We ran r2SCAN+U on trigonal Ac1 Cr1 O6 U1 in P-31c, trigonal and found that its m* of holes parallel to the (001) plane is 3.3 m_0.